DFT results

Calculations on Sr7Sb3N2 (I4/mmm) with r2SCAN+rVV10 yield a CIE L* of 56, a CIELAB red-green coordinate a* of -2, a CIELAB yellow-blue coordinate b* of -8 and a metric chroma C*_ab of 9.